First-principles data

We ran SevenNet-l3i5 (machine-learned potential) on SmOBr (space group R-3m) and found that its volume of the conventional unit cell (hexagonal axes, 18 atoms) is 435.6 Å³.
When KNaMg2P2 (space group P4mm) is calculated with PBEsol, the volume of the conventional unit cell is 137.8 Å³ and the number of formula units Z is 1.
We ran AM05 on SrSe3 (space group P-421m) and found that its volume of the conventional unit cell (Z = 2) is 205.5 Å³.
When CsNa3Li12Ge4O16 (space group I4/m) is calculated with r2SCAN, the volume of the conventional unit cell is 802.8 Å³ and the number of atoms in the cell is 72.
We ran r2SCAN+rVV10 on C12H18AgN5O3S (space group Pmn21) and found that its volume of the conventional unit cell is 710.4 Å³ and its number of atoms in the cell is 80.
We ran PBEsol on AuSbSSe (space group Amm2) and found that its volume of the conventional unit cell (Z = 2) is 169.9 Å³.
We ran PET-OMat-S (machine-learned potential) on ZrTiMo2C4 (space group C2/m) and found that its volume of the conventional unit cell is 175.1 Å³ and its number of atoms in the cell is 16.
We ran r2SCAN on MnFe3 (space group Pmm2) and found that its volume of the conventional unit cell is 39.89 Å³ and its number of atoms in the cell is 4.
We ran mBEEF on Al2SbBi (space group I-42d) and found that its volume of the conventional unit cell (Z = 4) is 491.4 Å³.
When CuBi2S3F (space group P21/m) is calculated with PBEsol, the volume of the conventional unit cell (14 atoms) is 274.0 Å³.
When SrCl2 (space group Pnnm) is calculated with r2SCAN, the volume of the conventional unit cell is 201.1 Å³ and the number of formula units Z is 2.
We ran PET-OMAD-S+D3(BJ) (machine-learned potential) on BeHgZnS3 (space group P3m1) and found that its volume of the conventional unit cell (Z = 1) is 111.8 Å³.